Calculated properties

Crystal  Symmetry  Theory  Result
MgCd2ZnTe4  Cm  MACE-MPA-0+D3(BJ) (machine-learned potential)  cell volume V (16 atoms) 526.8 Å³; volume per atom 32.93 Å³
hexagonal RbNaBeF₄  No. 173  PBEsol+D3(BJ)  volume of the conventional unit cell 221.6 Å³; number of atoms in the cell 14
alpha-GeTe  R3m  LDA  unit-cell volume (hexagonal axes) 153.7 Å³; number of atoms in the cell 6; volume per atom 25.61 Å³
NiAs-type IrSn  No. 194  PET-OMat-S (machine-learned potential)  cell volume 79.64 Å³; number of formula units Z 2
tetragonal LiInGeTe₄  No. 82  r2SCAN+rVV10  conventional cell volume 452.2 Å³; number of atoms in the cell 14
ε-ZrH2  I4/mmm  LDA  unit cell volume (6 atoms) 52.63 Å³
B1 strontium sulfide  -  revPBE  volume of the conventional unit cell 228.9 Å³; number of formula units Z 4
Ti2Cr4C3As3  C2/c  r2SCAN  volume of the unit cell (48 atoms) 587.5 Å³